With r²SCAN+rVV10, we obtain for a-Te51Si49 (remark: a learned potential made the glass) a high-frequency dielectric constant of 9.96 and a static relative permittivity of 13.0. Calculations on amorphous Si53B36Zr11 oxide with r²SCAN+rVV10 (remark: a learned potential made the glass; the cells have voids) yield a high-frequency dielectric constant of 2.36 and a static relative permittivity of 4.67. Calculations on a-SiO2-B2O3-Al2O3 (molar ratio 75:13.1:11.9) with r²SCAN+rVV10 (remark: a learned potential made the glass; the cells have voids) yield a high-frequency dielectric constant of 2.21 and a static relative permittivity of 4.26. Calculations on a-SiO2-BaO-Al2O3-P2O5 (molar ratio 73.9:17.4:5.4:3.3) with r²SCAN+rVV10 (remark: a learned potential made the glass) yield a high-frequency dielectric constant of 2.42 and a static relative permittivity of 5.98. With r²SCAN+rVV10, we obtain for a-Ta2O5-SiO2 (molar ratio 86.9:13.1) (remark: a learned potential made the glass) a high-frequency dielectric constant of 4.06 and a static relative permittivity of 17.1. Calculations on a-Ta2O5-SiO2 (molar ratio 58.7:41.3) with r²SCAN+rVV10 (remark: a learned potential made the glass) yield a high-frequency dielectric constant of 3.52 and a static relative permittivity of 12.3. Calculations on a-Ta2O5-Nb2O5-Y2O3 (molar ratio 60:30:10) with r²SCAN+rVV10 (remark: a learned potential made the glass) yield a high-frequency dielectric constant of 4.26 and a static relative permittivity of 20.9. With r²SCAN+rVV10, we obtain for a-TiO2-Nb2O5 (molar ratio 93.6:6.4) (remark: a learned potential made the glass) a high-frequency dielectric constant of 5.56 and a static relative permittivity of 32.4. Calculations on amorphous Sb36Te42Se22 with r²SCAN+rVV10 (remark: a learned potential made the glass) yield a high-frequency dielectric constant of 16.3 and a static relative permittivity of 45.2. Calculations on amorphous Hf64Lu36 oxide with r²SCAN+rVV10 (remark: a learned potential made the glass) yield a high-frequency dielectric constant of 4.21 and a static relative permittivity of 19.4. Calculations on a-Ta2O5-SiO2-TiO2-Ga2O3 (molar ratio 54:20.6:20.6:4.8) with r²SCAN+rVV10 (remark: a learned potential made the glass) yield a high-frequency dielectric constant of 3.93 and a static relative permittivity of 16.4. With r²SCAN+rVV10, we obtain for a-La2O3-Al2O3 (molar ratio 61:39) (remark: a learned potential made the glass) a high-frequency dielectric constant of 3.74 and a static relative permittivity of 19.8. With r²SCAN+rVV10, we obtain for a-HfO2-ZrO2-Y2O3 (molar ratio 63.2:33.2:3.6) (remark: a learned potential made the glass) a high-frequency dielectric constant of 4.47 and a static relative permittivity of 21.1. With r²SCAN+rVV10, we obtain for amorphous Sn47Ga45Zn8 oxide (remark: a learned potential made the glass) a high-frequency dielectric constant of 4.01 and a static relative permittivity of 13.9. Calculations on a-SiO2-B2O3-ZrO2 (molar ratio 59.4:14.3:26.3) with r²SCAN+rVV10 (remark: a learned potential made the glass) yield a high-frequency dielectric constant of 2.67 and a static relative permittivity of 6.69.